[r2SCAN] ZrHf2Sb [P42/mmc]: unit cell volume = 173.0 Å³, number of atoms in the cell = 8
[PET-OMat-S (machine-learned potential)] yttrium hypocarbide electride [R-3m]: unit cell volume (hexagonal axes) = 206.3 Å³, number of formula units Z = 3
[HSE06] Ga3InO6 [Cm]: unit cell volume = 228.4 Å³, number of formula units Z = 2, volume per atom = 11.42 Å³
[rev-vdW-DF2] W2SeTe3 [P3m1]: unit cell volume = 150.2 Å³, number of formula units Z = 1, volume per atom = 25.04 Å³
[r2SCAN+rVV10] TlCdCl3 [Pnma]: unit cell volume (Z = 4) = 514.4 Å³
[r2SCAN] B5PAs4 [R3m]: unit cell volume (hexagonal axes, 30 atoms) = 398.6 Å³
[r2SCAN] BaTeSeS [Pmm2]: unit cell volume = 121.1 Å³, number of atoms in the cell = 4, volume per atom = 30.28 Å³
[r2SCAN+rVV10] AlWGe [P3212]: unit cell volume (Z = 3) = 133.2 Å³
[r2SCAN+rVV10] SrSbS2F [P-1]: unit cell volume = 449.6 Å³, number of atoms in the cell = 20
[r2SCAN] Rh4NbHfB4 [P1]: unit cell volume = 115.5 Å³, number of formula units Z = 1
[PBEsol] NbTiO4 [Cmmm]: unit cell volume = 132.1 Å³, number of atoms in the cell = 12
[r2SCAN+rVV10] HgAgS [C2/m]: unit cell volume (Z = 4) = 276.4 Å³
[r2SCAN] Pd2IrSiTe2 [Pnma]: unit cell volume = 465.1 Å³, number of formula units Z = 4
[HSE06] Ti3HgO7 [Cc]: unit cell volume = 986.5 Å³, number of formula units Z = 8
[MACE-MPA-0 (machine-learned potential)] L21 Fe2TiGe: unit cell volume = 192.7 Å³, number of atoms in the cell = 16
[r2SCAN+SOC] Ag2Ba2AsSb [P-6m2]: unit cell volume (6 atoms) = 179.2 Å³
[HSE06] GaAu2Ti [P63/mmc]: unit cell volume (8 atoms) = 138.6 Å³
[BLYP] B2 TiRu [Pm-3m]: unit cell volume = 30.52 Å³, number of atoms in the cell = 2, volume per atom = 15.26 Å³
[PET-OMat-S (machine-learned potential)] greenockite (cadmium(II) sulfide): unit cell volume = 104.7 Å³, number of formula units Z = 2
[SOGGA] PbTa2 [I4/mmm]: unit cell volume = 115.6 Å³, number of formula units Z = 2, volume per atom = 19.27 Å³
[PBE] SnInLa4Si4 [P4/m]: unit cell volume (Z = 1) = 255.7 Å³, volume per atom = 25.57 Å³
[PBEsol] Zn2Ni9Nb [P4/mmm]: unit cell volume (Z = 1) = 134.8 Å³
[PBEsol] HgSnSTe [C2/m]: unit cell volume (Z = 4) = 404.2 Å³
[LDA] Zn2CdS3 [Cc]: unit cell volume = 490.3 Å³, number of atoms in the cell = 24